formula  symmetry  method  result
Ba6Ag5Zn  Cmmm  DFT-r2SCAN  volume of the unit cell (24 atoms) 817.0 Å³
AlTaNi2  P4/mmm  DFT-r2SCAN  volume of the unit cell 51.34 Å³; number of atoms in the cell 4; volume per atom 12.84 Å³
BiRuO₃  No. 160  DFT-PBEsol  volume of the unit cell (hexagonal axes, 15 atoms) 188.2 Å³
RbLiTeCl₆  No. 149  DFT-r2SCAN  volume of the unit cell (9 atoms) 281.4 Å³
Sr2BiNbO6  P4/mmm  WC  volume of the unit cell 152.5 Å³; number of formula units Z 1
α-Dy₂S₃  -  HSE06+D3  volume of the unit cell 407.6 Å³; number of atoms in the cell 20
Mg₃B₂N₄  No. 199  DFT-r2SCAN  volume of the unit cell (36 atoms) 454.7 Å³; volume per atom 12.63 Å³
Na₂Pd₃Ni₃Ge₄  No. 191  DFT-PBE  volume of the unit cell (12 atoms) 201.2 Å³
Sc₃Ir₂In₃  No. 189  r2SCAN+rVV10  volume of the unit cell 155.9 Å³; number of atoms in the cell 8; volume per atom 19.49 Å³
CsHgAlF₆  No. 74  DFT-r2SCAN  volume of the unit cell 576.4 Å³; number of atoms in the cell 36
LaAl₃Ge₃  No. 194  DFT-r2SCAN  volume of the unit cell (14 atoms) 323.3 Å³; volume per atom 23.09 Å³
YWB₄  No. 55  r2SCAN+rVV10  volume of the unit cell 253.2 Å³; number of formula units Z 4